First-principles data

* orthorhombic La3Fe (Cmcm): r2SCAN N(E_F) 0.93 per eV per atom
* monoclinic In3Te4 (C2/m): r2SCAN+rVV10 N(E_F) 0.23 per eV per atom
* tetragonal HfNi9Sn2 (P4/mmm): r2SCAN N(E_F) 0.34 per eV per atom
* Ba4Mg6F19 (I23): r2SCAN N(E_F) 0.11 per eV per atom
* hexagonal LuOs3B2 (P6/mmm): r2SCAN N(E_F) 0.45 per eV per atom
* tetragonal LaRu2Ga2B (P4/mmm): r2SCAN N(E_F) 0.24 per eV per atom
* tetragonal ScHf3As4 (I4/mmm): r2SCAN N(E_F) 0.36 per eV per atom
* La3Ga3Al2 (Cmcm): r2SCAN N(E_F) 0.59 per eV per atom
* monoclinic Ba2Ag3In (Cm): r2SCAN N(E_F) 0.48 per eV per atom
* CuTi16S32 (R3m): r2SCAN N(E_F) 0.14 per eV per atom
* orthorhombic Fe3Zn5 (Cmmm): r2SCAN N(E_F) 0.33 per eV per atom
* hexagonal Sc3Ru3GaGe2 (P-62m): r2SCAN N(E_F) 0.41 per eV per atom
* La8Sb4AsSe3 (R-3m): r2SCAN+rVV10 N(E_F) 0.40 per eV per atom
* cubic Sr2AmVO6 (Fm-3m): r2SCAN N(E_F) 0.22 per eV per atom
* monoclinic Ti3Fe5As4 (Pm): r2SCAN N(E_F) 0.43 per eV per atom
* CoNb4Te4 (Pbam): r2SCAN+rVV10 N(E_F) 0.48 per eV per atom